Simulation summary

| compound | space group | theory | result |
|---|---|---|---|
| double perovskite InO₆ReSr₂ | - | r2SCAN shifted to the HSE06 gap | refractive index at 589 nm (nearly perpendicular to the ab plane) 0.82; refractive index at 589 nm (along b) 0.87; refractive index at 589 nm (at 9° from a) 1.42 |
| monoclinic Cl₆K₃Sc | P2₁/c, no. 14 | r2SCAN+rVV10 shifted to the HSE06 gap | refractive index at 589 nm (nearly perpendicular to the ab plane) 1.69; refractive index at 589 nm (along b) 1.69; refractive index at 589 nm (at 4° from a) 1.70 |